| Formula | Symmetry | Case | lab value | Method | Remark | Result |
|---|---|---|---|---|---|---|
| sigma-Nb2Al | - | - | density = 6.9 g/cm³ | DFT-r2SCAN | - | theoretical density 6.89 g/cm^3; formation energy with respect to competing phases -58 meV/atom; energy of cohesion 5.83 eV per atom; total DOS at the Fermi energy 0.61 per eV per atom |
| paulmooreite (Pb2As2O5) | - | - | - | DFT-r2SCAN | - | mean onsite force constant of the lead atoms 111 N/m; mean onsite force constant of the arsenic atoms 399 N/m; mean onsite force constant of the oxygen atoms 184 N/m |
| cubic ScAgAuIn | No. 216 | - | - | DFT-r2SCAN | - | shear modulus of elasticity 28.3 GPa; Young's modulus 78.1 GPa; Poisson's coefficient ν 0.38; theoretical density 10.1 g/cm^3; bulk modulus of elasticity 107 GPa; universal anisotropy 7.9 |
| Fm-3m tantalum nitride (100) grown on Aem2 Ta3S2(010) | - | - | - | r²SCAN+rVV10 | - | interfacial work of separation 1.07 J m-2; minimum atom–atom distance between film and substrate 2.53 angstrom; work function difference (TaN minus Ta3S2) -1.85 eV |
| orthorhombic NbSe3 (niobium triselenide) | No. 63 | - | - | r²SCAN+rVV10 | - | calculated E_g (1L) 0.00 eV |
| monoclinic ErPtF7 | No. 14 | - | - | DFT-r2SCAN | 4f levels left out | energy above hull (E_hull) 0.0 meV/atom; theoretical density 6.71 g/cm^3; formation enthalpy with spin-orbit coupling -2.878 eV per atom |
| β-KBiP2Se6 | - | - | - | r²SCAN+rVV10 | without LO-TO splitting | highest-frequency Γ mode without LO–TO splitting 513 cm⁻¹ |
| cubic In2MnZnF6 | No. 225 | - | - | PBEsol+U | - | max. atomic spin moment m_s 4.241 Bohr magnetons; ν_H 0.365; aggregate compressional wave velocity V_P 4.526 km/s; polycrystalline transverse sound velocity 2.087 km/s; Debye temperature from elastic constants 287.1 K |
| Mg3Ni2Ga | Fd-3m | - | - | DFT-r2SCAN | - | nearest-neighbour Ni–Ga distance 2.45 angstrom; nearest-neighbour Mg–Ni distance 2.75 angstrom |
| hexagonal ditantalum nitride | No. 162 | Ga on the Ta site (GaTa), 5.56% Ga | - | mBEEF | - | density of states N(E) averaged over approximately E_F ± 0.4 eV 0.336 states/eV per atom |
| tetragonal CoRh2Ir | No. 139 | - | - | r²SCAN + spin-orbit coupling | - | anisotropy constant K -5.02 MJ/m³; magnetic anisotropy energy (MAE) -1.7 meV per magnetic atom |
| tetragonal Nb5RuPt4 | No. 123 | - | - | DFT-r2SCAN | - | reflectivity (450 nm) 56 %; reflectivity (550 nm) 63 %; reflectivity (633 nm) 64 %; reflectivity (650 nm) 64 % |
| orthorhombic Rb2PtCd | No. 63 | - | - | DFT-r2SCAN | - | mean atomic volume 33.9 A^3/atom |
| TiSnO4 | Cm | holes | - | HSE06 + spin-orbit coupling | - | Seebeck coefficient at 900 K and a carrier concentration of 1e+18 cm⁻³ 701 μV/K; Seebeck coefficient at 900 K and a carrier concentration of 1e+19 cm⁻³ 502 μV/K; Seebeck coefficient at 900 K and a carrier concentration of 1e+20 cm⁻³ 307 μV/K; Seebeck coefficient at 900 K and a carrier concentration of 1e+21 cm⁻³ 131 μV/K |
| R-3c aluminum fluoride (10-11) deposited on R-3 zinc hexafluorostannate (01-12) | - | - | - | r²SCAN+rVV10 with HSE06 band edges | - | valence band offset (AlF3 relative to ZnSnF6) -0.519 eV; conduction band offset (AlF3 relative to ZnSnF6) 3.90 eV |
| orthorhombic Sr8Ti5Tc3O24 | No. 47 | - | - | r²SCAN+U | - | mean atomic volume 12.1 A^3/atom |
| monoclinic Cu(NH3)2Br | No. 15 | - | - | r²SCAN+rVV10 | - | ΔH_f -0.44 eV per atom |
| Ba3Sc4O9 | R-3m | Ba vacancy, site 6c at 0 0 0.42 | - | r²SCAN with HSE06 band edges | - | ε(2+/1+) − E_v 0.23 eV; E_c − ε(2+/1+) 4.73 eV; ε(1+/0) − E_v 0.36 eV; E_c − ε(1+/0) 4.59 eV; ε(0/1-) − E_v 0.52 eV; E_c − ε(0/1-) 4.43 eV |
| cubic La3Ga | No. 221 | - | - | DFT-r2SCAN | - | theoretical density 6.72 g/cm^3; formation energy with respect to competing phases 72 meV/atom; energy of cohesion 3.97 eV per atom; total DOS at the Fermi energy 1.40 per eV per atom |
| Mo2Ru3Al2Rh | Amm2 | - | - | DFT-PBEsol | without LO-TO splitting | highest-frequency Γ mode without LO–TO splitting 397 cm⁻¹ |
| copper-nickel-phosphorus metallic glass (66 at.% Cu, 19 at.% Ni and 15 at.% P) | - | - | - | DFT-r2SCAN | a learned potential made the glass | harmonic specific heat at 500 K 0.420 kJ/(kg K); harmonic specific heat at 600 K 0.424 kJ/(kg K) |
| tetragonal Y2S2Te | No. 139 | - | - | MACE-MPA-0 (machine-learned potential) | without LO-TO splitting | highest-frequency Γ mode without LO–TO splitting 312 cm⁻¹ |
| monoclinic RbSH (rubidium hydrosulfide) | No. 11 | - | - | DFT-HSE06 | - | calculated minimum direct energy gap 4.32 eV; calculated band-gap energy (incl. SOC) 4.30 eV |
| trigonal Ba5Ta4O15 | No. 164 | O interstitial (O_i), in the growth that favours it most | - | r²SCAN with HSE06 band edges | - | defect formation energy ΔH_D,q (q = +1, E_F = E_V) 1.47 eV; defect formation energy ΔH_D,q (q = 0, E_F = E_V) 2.62 eV; defect formation energy ΔH_D,q (q = -1, E_F = E_V) 6.70 eV |